First-principles data

| formula | symmetry | case | functional | result |
|---|---|---|---|---|
| BiCuOTe | P4/nmm | - | r²SCAN | ΔEf -0.62 eV atom⁻¹ |
| CdSSeZn | R3m | electrons in the conduction band | r2SCAN+SOC | S at carrier concentration 1e+18 cm⁻³ and T = 600 K -338 μV/K; S at carrier concentration 1e+19 cm⁻³ and T = 600 K -158 μV/K; S at carrier concentration 1e+20 cm⁻³ and T = 600 K -51 μV/K |
| As₂Au₃Na₂Tl | R3̄m | - | r²SCAN | imaginary part of the interband dielectric function at 0.5 eV 8.6; imaginary part of the interband dielectric function at 0.75 eV 8.7; imaginary part of the interband dielectric function at 1 eV 12; imaginary part of the interband dielectric function at 1.25 eV 15; imaginary part of the interband dielectric function at 1.5 eV 16; imaginary part of the interband dielectric function at 2 eV 17 |
| F₆K₂MnNa | I4/mmm | - | r2SCAN+U | energy above the convex hull 0.0 meV atom⁻¹; density 3.15 g cm⁻³ |